Computed values

Formula	Theory	Separation work [J/m^2]	Minimum atom–atom distance between film and substrate [Å]	Work function difference (Nb minus PtCoO2) [eV]
PtCoO2(0001) with a Nb(110) overlayer, lattice match 3	r²SCAN+rVV10	6.91	2.50	-0.646